Within r2SCAN+U and HSE06, tetragonal SrLa2Fe2O7 [I4mm, tetragonal] (remark: signs depend on the cell's orientation) is found to have an e15 component of the piezoelectric stress tensor of -0.94 C m⁻², an e31 component of the piezoelectric stress tensor of 0.11 C m⁻² and an e33 component of the piezoelectric stress tensor of -2.09 C m⁻².
monoclinic Zn2TeSe [Cm, monoclinic] was studied in r2SCAN+rVV10 and r2SCAN (remark: signs depend on the cell's orientation), where its e31 component of the piezoelectric stress tensor equals 0.00 C m⁻², its e32 component of the piezoelectric stress tensor equals 0.03 C m⁻², its e33 component of the piezoelectric stress tensor equals 0.00 C m⁻² and its e35 component of the piezoelectric stress tensor equals 0.01 C m⁻².
Within r2SCAN+U and PBEsol+U, monoclinic Sr3Cr2TiO9 [C2, monoclinic] (remark: signs depend on the cell's orientation) is found to have an e14 component of the piezoelectric stress tensor of 0.06 C m⁻², an e16 component of the piezoelectric stress tensor of 0.05 C m⁻², an e21 component of the piezoelectric stress tensor of 0.15 C m⁻², an e22 component of the piezoelectric stress tensor of -0.17 C m⁻², an e23 component of the piezoelectric stress tensor of 0.19 C m⁻² and an e25 component of the piezoelectric stress tensor of 0.27 C m⁻².
Al4C2SeS [I-4] was studied in r²SCAN (remark: signs depend on the cell's orientation), where its e14 component of the piezoelectric stress tensor equals 0.08 C m⁻², its e15 component of the piezoelectric stress tensor equals -0.02 C m⁻², its e31 component of the piezoelectric stress tensor equals -0.04 C m⁻² and its e36 component of the piezoelectric stress tensor equals 0.20 C m⁻².
Within r²SCAN, Bi6ZnO8(SO4)2 [C2] (remark: signs depend on the cell's orientation) is found to have an e34 component of the piezoelectric stress tensor of 0.49 C m⁻² and an e36 component of the piezoelectric stress tensor of 0.17 C m⁻².
Within r²SCAN, triclinic Sr6Nb2O11 [P1, triclinic] (remark: signs depend on the cell's orientation) is found to have an e21 component of the piezoelectric stress tensor of 0.05 C m⁻², an e22 component of the piezoelectric stress tensor of -0.17 C m⁻², an e23 component of the piezoelectric stress tensor of 0.09 C m⁻², an e24 component of the piezoelectric stress tensor of -0.02 C m⁻², an e25 component of the piezoelectric stress tensor of -0.09 C m⁻² and an e26 component of the piezoelectric stress tensor of -0.03 C m⁻².
Within r2SCAN+rVV10 and r2SCAN, hexagonal NaSnP [P63mc, hexagonal] (remark: signs depend on the cell's orientation) is found to have an e15 component of the piezoelectric stress tensor of -0.26 C m⁻², an e31 component of the piezoelectric stress tensor of -0.26 C m⁻² and an e33 component of the piezoelectric stress tensor of -0.15 C m⁻².
Within r²SCAN, LiScP2O7 [P21] (remark: signs depend on the cell's orientation) is found to have an e34 component of the piezoelectric stress tensor of 0.08 C m⁻² and an e36 component of the piezoelectric stress tensor of -0.08 C m⁻².
tetragonal AgMg2InTe4 [I-42m, tetragonal] was studied in r2SCAN+rVV10 and r2SCAN (remark: signs depend on the cell's orientation), where its e14 component of the piezoelectric stress tensor equals 0.11 C m⁻² and its e36 component of the piezoelectric stress tensor equals 0.12 C m⁻².
Within r2SCAN+rVV10 and r2SCAN, monoclinic Se2S [P21, monoclinic] (remark: signs depend on the cell's orientation) is found to have an e34 component of the piezoelectric stress tensor of 0.06 C m⁻² and an e36 component of the piezoelectric stress tensor of 0.05 C m⁻².
Within r2SCAN+rVV10 and r2SCAN, hexagonal WMoTe2Se2 [P-6m2, hexagonal] (remark: signs depend on the cell's orientation) is found to have an e22 component of the piezoelectric stress tensor of 0.15 C m⁻².
Within r²SCAN, trigonal LaScMoO6 [P312, trigonal] (remark: signs depend on the cell's orientation) is found to have an e14 component of the piezoelectric stress tensor of -1.10 C m⁻² and an e22 component of the piezoelectric stress tensor of 0.79 C m⁻².
Within r²SCAN, monoclinic CaTiSi2O7 [C2, monoclinic] (remark: signs depend on the cell's orientation) is found to have an e14 component of the piezoelectric stress tensor of 2.03 C m⁻², an e16 component of the piezoelectric stress tensor of 0.84 C m⁻², an e21 component of the piezoelectric stress tensor of -0.22 C m⁻², an e22 component of the piezoelectric stress tensor of -0.28 C m⁻², an e23 component of the piezoelectric stress tensor of -0.65 C m⁻² and an e25 component of the piezoelectric stress tensor of 0.01 C m⁻².
Within r2SCAN+rVV10 and r2SCAN, monoclinic InAlSnF6 [Cm, monoclinic] (remark: signs depend on the cell's orientation) is found to have an e11 component of the piezoelectric stress tensor of -0.37 C m⁻², an e12 component of the piezoelectric stress tensor of -0.09 C m⁻², an e13 component of the piezoelectric stress tensor of 0.04 C m⁻², an e15 component of the piezoelectric stress tensor of -0.05 C m⁻², an e24 component of the piezoelectric stress tensor of -0.17 C m⁻² and an e26 component of the piezoelectric stress tensor of 0.04 C m⁻².
orthorhombic BaCaTi2O6 [Amm2, orthorhombic] was studied in r²SCAN (remark: signs depend on the cell's orientation), where its e15 component of the piezoelectric stress tensor equals -2.22 C m⁻², its e24 component of the piezoelectric stress tensor equals -2.10 C m⁻², its e31 component of the piezoelectric stress tensor equals -0.65 C m⁻², its e32 component of the piezoelectric stress tensor equals -0.72 C m⁻² and its e33 component of the piezoelectric stress tensor equals -2.66 C m⁻².
Within r2SCAN+rVV10 and r2SCAN, tetragonal Cu2WTe4 [I-42m, tetragonal] (remark: signs depend on the cell's orientation) is found to have an e14 component of the piezoelectric stress tensor of -0.08 C m⁻² and an e36 component of the piezoelectric stress tensor of 0.04 C m⁻².
monoclinic CaLaFeSnO6 [Pc, monoclinic] was studied in r2SCAN+U and HSE06 (remark: signs depend on the cell's orientation), where its e31 component of the piezoelectric stress tensor equals -0.04 C m⁻², its e32 component of the piezoelectric stress tensor equals 0.04 C m⁻², its e33 component of the piezoelectric stress tensor equals 0.03 C m⁻² and its e35 component of the piezoelectric stress tensor equals 0.16 C m⁻².
Within r²SCAN, orthorhombic GaAlO3 [Pna21, orthorhombic] (remark: signs depend on the cell's orientation) is found to have an e15 component of the piezoelectric stress tensor of -0.42 C m⁻², an e24 component of the piezoelectric stress tensor of -0.27 C m⁻², an e31 component of the piezoelectric stress tensor of -0.09 C m⁻², an e32 component of the piezoelectric stress tensor of 0.19 C m⁻² and an e33 component of the piezoelectric stress tensor of -0.61 C m⁻².
MgS [F-43m] was studied in r²SCAN (remark: signs depend on the cell's orientation), where its e14 component of the piezoelectric stress tensor equals 0.30 C m⁻².
LaY2ScSe6 [R3] was studied in r2SCAN+rVV10 and r2SCAN (remark: signs depend on the cell's orientation), where its e11 component of the piezoelectric stress tensor equals -0.15 C m⁻², its e14 component of the piezoelectric stress tensor equals 0.01 C m⁻², its e15 component of the piezoelectric stress tensor equals 0.03 C m⁻², its e22 component of the piezoelectric stress tensor equals -0.03 C m⁻², its e31 component of the piezoelectric stress tensor equals 0.09 C m⁻² and its e33 component of the piezoelectric stress tensor equals 0.21 C m⁻².
rhombohedral Ag3PO4 [R3c, rhombohedral] was studied in r²SCAN (remark: signs depend on the cell's orientation), where its e15 component of the piezoelectric stress tensor equals 0.04 C m⁻², its e22 component of the piezoelectric stress tensor equals 0.39 C m⁻², its e31 component of the piezoelectric stress tensor equals 0.38 C m⁻² and its e33 component of the piezoelectric stress tensor equals 0.45 C m⁻².
Within r2SCAN+rVV10 and r2SCAN, orthorhombic BaSrMgSb2 [Cmc21, orthorhombic] (remark: signs depend on the cell's orientation) is found to have an e15 component of the piezoelectric stress tensor of 0.06 C m⁻², an e24 component of the piezoelectric stress tensor of 0.21 C m⁻², an e31 component of the piezoelectric stress tensor of -0.01 C m⁻², an e32 component of the piezoelectric stress tensor of 0.50 C m⁻² and an e33 component of the piezoelectric stress tensor of -0.74 C m⁻².
tetragonal Zn5In2S8 [I-4m2, tetragonal] was studied in r²SCAN (remark: signs depend on the cell's orientation), where its e15 component of the piezoelectric stress tensor equals 0.13 C m⁻² and its e31 component of the piezoelectric stress tensor equals 0.14 C m⁻².
rhombohedral HgAsP [R3m, rhombohedral] was studied in r2SCAN+rVV10 and r2SCAN (remark: signs depend on the cell's orientation), where its e15 component of the piezoelectric stress tensor equals -0.16 C m⁻², its e22 component of the piezoelectric stress tensor equals 0.00 C m⁻², its e31 component of the piezoelectric stress tensor equals 0.06 C m⁻² and its e33 component of the piezoelectric stress tensor equals -0.22 C m⁻².